Task: estimate the r²SCAN result for amorphous 35ZnO-30SiO2-20WO3-15SnO2 (mol%) (remark: a learned potential made the glass).
Answer: static dielectric constant 8.90

Task: estimate the r2SCAN+rVV10 result for amorphous Ge23Te40Se37 (remark: a learned potential made the glass).
Answer: static dielectric constant 15.2

Q: What does r²SCAN give for amorphous 25Ta2O5-37.5ZrO2-22.5HfO2-15TiO2 (mol%) (remark: a learned potential made the glass)?
A: The static dielectric constant is 20.0.

Task: estimate the r²SCAN result for amorphous 20.5In2O3-39.7SnO2-16.4Al2O3-23.3GeO2 (mol%) (remark: a learned potential made the glass).
Answer: static dielectric constant 11.7

Q: What does r²SCAN give for amorphous 59.2SiO2-23.9La2O3-16.9Al2O3 (mol%) (remark: a learned potential made the glass)?
A: The static dielectric constant is 11.312.

Q: What does r²SCAN give for amorphous Si64Ca20Y16 oxide (remark: a learned potential made the glass)?
A: The static dielectric constant is 8.17.

Q: What does r²SCAN give for amorphous Si0.91Mg0.09O1.228N0.454 (remark: a learned potential made the glass)?
A: The static dielectric constant is 5.80.

Q: What does r²SCAN give for amorphous Si0.84Ca0.16O0.455N0.923 (remark: a learned potential made the glass)?
A: The static dielectric constant is 8.314.

Task: estimate the r²SCAN result for amorphous Si0.46Al0.35Ca0.19O0.958N0.451 (remark: a learned potential made the glass).
Answer: static dielectric constant 8.945

Q: What does r²SCAN give for amorphous Ga29Ge13Se58 (remark: a learned potential made the glass)?
A: The static dielectric constant is 12.0.

Task: estimate the r²SCAN result for amorphous 94Ta2O5-6Ga2O3 (mol%) (remark: a learned potential made the glass).
Answer: static dielectric constant 18.113

Task: estimate the r²SCAN result for amorphous Ge25Sb25Se28Te22 (remark: a learned potential made the glass).
Answer: static dielectric constant 29.372

Task: estimate the r²SCAN result for amorphous Si87Y13 oxide (remark: a learned potential made the glass).
Answer: static dielectric constant 5.421

Q: What does r²SCAN give for amorphous 56ZnO-24GeO2-20WO3 (mol%) (remark: a learned potential made the glass)?
A: The static dielectric constant is 12.5.

Task: estimate the r²SCAN result for amorphous 63.9Ga2O3-36.1SiO2 (mol%) (remark: a learned potential made the glass).
Answer: static dielectric constant 9.081

Task: estimate the r²SCAN result for amorphous Ge21Sb18Te61 (remark: a learned potential made the glass).
Answer: static dielectric constant 43.398

Task: estimate the r²SCAN result for amorphous As33Se67 (remark: a learned potential made the glass).
Answer: static dielectric constant 10.002

Task: estimate the r²SCAN result for amorphous Ge24Sb15Se42Te19 (remark: a learned potential made the glass).
Answer: static dielectric constant 19.229